crystal & space group & method & result \\
\hline
TiSiC$_2$ & P3m1 & PET-OMat-S (machine-learned potential) & unit-cell volume 47.49 Å³; number of formula units Z 1 \\
lutetium molybdenum germanide LuMoGe & Cmcm & r²SCAN & unit-cell volume 220.9 Å³; number of formula units Z 4; volume per atom 18.41 Å³ \\
ZrHgCd & F-43m & r²SCAN & unit-cell volume 283.4 Å³; number of atoms in the cell 12 \\
Cu$_2$GeSTe$_2$ & Imm2 & HSE06 & unit-cell volume (Z = 2) 287.6 Å³ \\
Cu2InScO4 & C2/m & r2SCAN+rVV10 & unit-cell volume 209.7 Å³; number of formula units Z 2; volume per atom 13.11 Å³ \\
calcium fluoride & Pnma & r²SCAN & unit-cell volume 148.0 Å³; number of formula units Z 4; volume per atom 12.33 Å³ \\
Hf-Zr-Al compound Hf$_4$ZrAl & P-6 & rMS-RPBEl & unit-cell volume 127.2 Å³; number of atoms in the cell 6 \\
Zn$_2$Mg$_2$SeTe$_3$ & P-4m2 & MACE-MPA-0 (machine-learned potential) & unit-cell volume (8 atoms) 243.8 Å³ \\